With r²SCAN, we obtain for PbAu2Pa in Fm-3m a cell volume (16 atoms) of 367.0 Å³.

Calculations on Ba3N2 in R-3c with MS1 yield a cell volume (hexagonal axes, 30 atoms) of 790.6 Å³.

With r2SCAN+rVV10, we obtain for Sn2Ag2Ca3P4 in P-3m1 a cell volume (11 atoms) of 257.6 Å³ and a volume per atom of 23.42 Å³.

Calculations on Sr3CaBi12 in Im-3m with r2SCAN+rVV10 yield a cell volume of 1001 Å³ and a number of atoms in the cell of 32.